Calculated properties

| formula | space group | case | functional | result |
|---|---|---|---|---|
| CuOsO4 | Cmmm | double counting: following, kelvin: 600 | r²SCAN+DMFT at 600 K | magnetic ions' share of the states at the poorer edge of the gap by DMFT, taken as 0 if there is no gap or a wide band sets it 0.00 % |
| tetragonal MnCs3I5 | I4/mcm | double counting: following, kelvin: 600 | PBEsol+DMFT at 600 K | magnetic ions' share of the states at the poorer edge of the gap by DMFT, taken as 0 if there is no gap or a wide band sets it 10 % |
| rhombohedral Fe3MoLu2 | R-3m | double counting: fixed, bands: r2scan, kelvin: 600 | r²SCAN+DMFT at 600 K with a fixed double counting | magnetic ions' share of the states at the poorer edge of the gap by DMFT, taken as 0 if there is no gap or a wide band sets it 0.00 % |
| rhombohedral CoMn3Si4 | R3 | double counting: fixed, bands: pbesol, kelvin: 600 | PBEsol+DMFT at 600 K with a fixed double counting | magnetic ions' share of the states at the poorer edge of the gap by DMFT, taken as 0 if there is no gap or a wide band sets it 0.00 % |
| Mn2AlSn3Si3 | Cmcm | u: 6.6, double counting: fixed, bands: pbesol, kelvin: 600 | PBEsol+DMFT at 600 K with U = 6.6 eV and a fixed double counting | magnetic ions' share of the states at the poorer edge of the gap by DMFT, taken as 0 if there is no gap or a wide band sets it 0.00 % |
| Sr4Mo4O11 | P4/mmm | j: 0.0, double counting: following, bands: r2scan, kelvin: 600 | r²SCAN+DMFT at 600 K with J = 0 eV | magnetic ions' share of the states at the poorer edge of the gap by DMFT, taken as 0 if there is no gap or a wide band sets it 0.00 % |
| trigonal Ni3Co3C | P-31m | - | PBEsol+DMFT at 600 K with a fixed double counting | magnetic ions' share of the states at the poorer edge of the gap by DMFT, taken as 0 if there is no gap or a wide band sets it 0.00 % |
| rhombohedral Pd3CoS | R-3c | double counting: fixed, bands: pbesol, kelvin: 600 | PBEsol+DMFT at 600 K with a fixed double counting | magnetic ions' share of the states at the poorer edge of the gap by DMFT, taken as 0 if there is no gap or a wide band sets it 0.00 % |
| rhombohedral Cr4NbC2N | R-3m | double counting: fixed, bands: pbesol, kelvin: 600 | PBEsol+DMFT at 600 K with a fixed double counting | magnetic ions' share of the states at the poorer edge of the gap by DMFT, taken as 0 if there is no gap or a wide band sets it 0.00 % |
| MnCo7 | Fm-3m | - | PBEsol+DMFT at 600 K with a fixed double counting | magnetic ions' share of the states at the poorer edge of the gap by DMFT, taken as 0 if there is no gap or a wide band sets it 0.00 % |
| orthorhombic TiMn2Te4 | Cmmm | double counting: fixed, bands: pbesol, kelvin: 600 | PBEsol+DMFT at 600 K with a fixed double counting | magnetic ions' share of the states at the poorer edge of the gap by DMFT, taken as 0 if there is no gap or a wide band sets it 0.00 %; mean lasting moment of the Mn atoms by DMFT 4.16 μB |
| monoclinic AlNiCo3Si3 | P2_1 | - | r²SCAN+DMFT at 600 K with a fixed double counting | magnetic ions' share of the states at the poorer edge of the gap by DMFT, taken as 0 if there is no gap or a wide band sets it 0.00 % |